Calculated properties

Within DFT (r2SCAN), Ba2Sr3Ta2Nb2O15 (space group P3m1) is found to have a cell volume of 330.4 Å³ and a number of formula units Z of 1.